First-principles data

Calculations on CaMg6Zn6 [P6/mmm] with r2SCAN+D3(BJ)-ATM yield a unit cell volume of 237.6 Å³ and a number of formula units Z of 1.

Calculations on MnCo2Ge [Fm-3m] with PET-OMat-S (machine-learned potential) yield a unit cell volume (16 atoms) of 188.7 Å³.

Calculations on HfPdCuSi2 [I-4m2] with HSE yield a unit cell volume (Z = 2) of 148.7 Å³ and a volume per atom of 14.87 Å³.

With PET-OMAD-S (machine-learned potential), we obtain for BNO4 [#82] a unit cell volume (12 atoms) of 97.00 Å³.

With r²SCAN, we obtain for Na6LiAl3Ge2O12 [P2/m] a unit cell volume of 230.6 Å³ and a number of formula units Z of 1.

Calculations on Sr2CdGe2OS6 [#113] with revTPSS yield a unit cell volume (Z = 2) of 584.6 Å³ and a volume per atom of 24.36 Å³.

Calculations on Zn2Sn2SSe2Te [#25] with r2SCAN+SOC yield a unit cell volume (8 atoms) of 188.3 Å³.

With PET-OMat-S+D3(BJ) (machine-learned potential), we obtain for WMo2S3Se3 [#8] a unit cell volume (Z = 2) of 336.4 Å³.

Calculations on MnFe4SiB2 [#12] with r²SCAN yield a unit cell volume (Z = 4) of 318.7 Å³.

Calculations on W2Co3Al [#123] with r²SCAN yield a unit cell volume of 73.77 Å³ and a number of atoms in the cell of 6.

With PET-OMat-S (machine-learned potential), we obtain for NaLaFeTaO6 [#216] a unit cell volume of 481.9 Å³ and a number of formula units Z of 4.

Calculations on Sr2Au6AlSi [#166] with r²SCAN yield a unit cell volume (hexagonal axes) of 681.3 Å³ and a number of atoms in the cell of 30.

Calculations on Hf18Si19 [Pmma] with r²SCAN yield a unit cell volume (Z = 2) of 1257 Å³.

Calculations on Ca3Co2O7 [#36] with r2SCAN+U yield a unit cell volume of 521.8 Å³ and a number of atoms in the cell of 48.

Calculations on gamma′-TiNi3 with r²SCAN yield a unit cell volume (4 atoms) of 45.66 Å³ and a volume per atom of 11.41 Å³.

With r2SCAN+rVV10, we obtain for Na4BaTe2 [P21/m] a unit cell volume of 1552 Å³ and a number of formula units Z of 6.

Calculations on Cd4AlPTe4 [#8] with r2SCAN+rVV10 yield a unit cell volume of 620.0 Å³, a number of formula units Z of 2 and a volume per atom of 31.00 Å³.

Calculations on C26H32N4O8Zn [#2] with r2SCAN+rVV10 yield a unit cell volume of 612.7 Å³ and a number of atoms in the cell of 71.

Calculations on HfS2 [C2/m] with GGA-PBEsol yield a unit cell volume (Z = 6) of 390.1 Å³.

With GGA-PBEsol, we obtain for ZnRhF6 [#143] a unit cell volume (24 atoms) of 295.3 Å³.

With GGA-PBE, we obtain for Ir [#227] a unit cell volume of 375.0 Å³, a number of atoms in the cell of 24 and a volume per atom of 15.62 Å³.

With GGA-PBE, we obtain for MgLu2O4 [#139] a unit cell volume of 166.7 Å³ and a number of formula units Z of 2.

With SevenNet-0 (machine-learned potential), we obtain for Pt2Zn3 [#194] a unit cell volume (Z = 2) of 175.6 Å³ and a volume per atom of 17.56 Å³.

With r2SCAN+rVV10, we obtain for Cs2Rb3Na2Ag8V5O20 [#23] a unit cell volume (Z = 2) of 1266 Å³.